Computed values

Y2Mg2Ru (I4/mmm)
functional: DFT-r2SCAN
volume of the conventional unit cell: 238.5 Å³
number of formula units Z: 2

Cs10Cu2Te2Se5 (#8)
functional: DFT-PBE
volume of the conventional unit cell (38 atoms): 1968 Å³